{"formula": "yttrium ruthenium gallium carbide (Y2RuGaC)", "sg": "P4/mmm", "xc": "r2SCAN meta-GGA", "plasma frequency [eV]": 4.41, "rms Fermi velocity [×10⁵ m/s]": 5.19, "resistivity times mean free path [×10⁻¹⁶ Ω m²]": 14.1, "lowest plasma frequency [eV]": 4.01, "highest plasma frequency [eV]": 5.13, "resistivity times mean free path along best axis [×10⁻¹⁶ Ω m²]": 10.8}
{"formula": "GaAlS2", "sg": "P-6m2", "xc": "PET-OMAD-S+D3(BJ) (machine-learned potential)", "elastic constant C44 [GPa]": 14.99, "Poisson's ratio (Hill average)": 0.247}
{"formula": "intermetallic Y2Cu3In5", "sg": "Ibam", "xc": "r2SCAN meta-GGA", "electrons per atom (filled shells, Y 4d)": 2.1, "band centre from the Fermi level (filled shells, Y 4d) [eV]": -1.97, "electrons per atom (filled shells, Cu 3d)": 9.7, "band centre from the Fermi level (filled shells, Cu 3d) [eV]": -3.29, "electrons per atom (filled shells, In 5s)": 1.1, "band centre from the Fermi level (filled shells, In 5s) [eV]": -5.99}
{"formula": "barium yttrium silver oxide (BaYAgO3)", "sg": "P21/m", "case": "at 600 K", "xc": "r2SCAN meta-GGA", "median free path (heat carriers) [nm]": 11, "median speed (heat carriers) [km/s]": 2.0, "median lifetime (heat carriers) [ps]": 5.6}